Simulation summary

| formula | space group | theory | volume [Å³/atom] |
|---|---|---|---|
| AsOF | P41212 | r²SCAN | 14.8 |